Calculated properties

- Ga4Sb3P in P-43m: PET-OMAD-S (machine-learned potential) cell volume (8 atoms) 209.3 Å³
- MgS in F-43m: MACE-MPA-0 (machine-learned potential) cell volume 185.9 Å³, number of formula units Z 4
- SnSi4 in R3m, No. 160: SevenNet-0 (machine-learned potential) cell volume (hexagonal axes) 683.1 Å³, number of atoms in the cell 30, volume per atom 22.77 Å³
- C8H6O5Pb in P21/c: r2SCAN+rVV10 cell volume (80 atoms) 813.6 Å³